Computed values

| compound | space group | case | theory | remark | result | measured |
|---|---|---|---|---|---|---|
| C1 Ge1 Si2 | P3m1 | Sb substitutional on Si (3-fold site), 1 out of 18 | RPBE | - | D(E) averaged from about 0.4 eV below to about 0.4 eV above E_F 0.153 states/eV per atom | - |
| Br1 Cl5 Cu1 | P-1 | - | r2SCAN+rVV10 | the magnetic order is undecided | net magnetic moment μ 0.14 μ_B/atom | - |
| Mo1 Ni3 Re4 | Amm2 | - | DFT-r2SCAN | - | bulk modulus B 315 GPa | - |
| Ca1 H2 Pd1 | P4/mmm | - | DFT-PBEsol | - | theoretical density 5.26 g cm⁻³; N(E_F) 0.27 per eV per atom | - |
| inverse perovskite Sc3AlN | - | - | r2SCAN+rVV10 | - | net magnetic moment μ 0.00 μ_B/atom | - |
| Au1 Na3 O2 | Ibam | - | DD-r2SCANH with spin-orbit coupling | - | minimum direct energy gap less the fundamental gap with the dielectric-dependent hybrid DD-r²SCANH 0.15 eV | - |
| rh-In2O3 | - | (0001) biaxial strain, ε_∥ = +3.6%, ε_⊥ = 0 | DFT-PBE | doubtful | mean electronic dielectric constant ε_∞ 6.803; long-wavelength refractive index n_∞ averaged over polarisation directions 2.608 | unstrained In2O3 (Ia-3): refractive index 2.1; unstrained In2O3 (bixbyite, Ia-3): electronic permittivity 4.6 |
| PbSb2O6-type SrSb2O6 | - | temperature: 300, carriers: electrons, doping: 19 | AMSET in r2SCAN with spin-orbit coupling | - | AMSET-calculated electron mobility μ_e at 300 K 43 cm2/V·s; S (AMSET, n_e = 10¹⁹ cm⁻³, T = 300 K) -169 uV/K; maximum n-type power factor at 300 K (AMSET) 3.1 μW/(cm K²) | - |